Simulation summary

- NaRb₂TlBr₆ in #148, constrained to the NaRb₂TlCl₆ lattice: HSE06 hybrid DFT theoretical direct gap Eg,dir 2.578 eV
- vanadium tetrafluoride (VF₄) in #14, (201̄) slab, F termination above F, F, V and F: r2SCAN+U+rVV10 magnetic moment within the atomic spheres of the uppermost V atoms 0.72 μ_B